Calculated properties

Crystal & Symmetry & Method & Remark & Result \\
\hline
CsCu3O2 & P-3m1 & r²SCAN & - & magnetic moment per formula unit 0.00 μB \\
Mn₂Ta₂O₇ & #12 & HSE12s & not the ground state & total spin moment per formula unit 10.00 μB \\
K₇CuTa₈O₂₄ & #99 & r²SCAN & - & magnetic moment 0.00 μB/formula unit \\
TbIrSn & #189 & r²SCAN & 4f moments left out & net magnetic moment 0.00 μB/formula unit \\
Ag₂AlBO₄ & #111 & r²SCAN & - & net magnetic moment 0.00 μB per formula unit \\
Fe₃NiN & #221 & PBE & - & magnetic moment 8.00 μB per formula unit \\
Na₂ZnBr₄ & #62 & HSE06 & - & net moment 0.00 μB/formula unit \\
RuNi₂Ga & #225 & PBE & another spin order may be lower & magnetic moment per formula unit 1.27 μB \\
IrCoAl₂ & #123 & PBE & - & net magnetic moment 0.22 μB per formula unit \\
Be₅Te₄Se & #82 & HSEsol & - & total spin moment per formula unit 0.00 μB \\
RbSeF₆ & #166 & r²SCAN & - & net magnetic moment per formula unit 0.00 μB \\
orthorhombic antiperovskite Sr₃SiO & - & r2SCAN+rVV10 & - & net moment 0.00 μB per formula unit \\
pyrite-type MgSe₂ & - & HSEsol & - & magnetic moment 0.00 μB per formula unit \\
FeSc₇W₁₂O₄₈ & #1 & r²SCAN & the magnetic order is undecided & total magnetic moment per formula unit 5.00 μB \\
Ti₂Nb₂Sn & #166 & r²SCAN & - & net moment 0.00 μB/formula unit \\
TaZr₂TiO₈ & #12 & r²SCAN & another spin order may be lower & total spin moment per formula unit 1.00 μB \\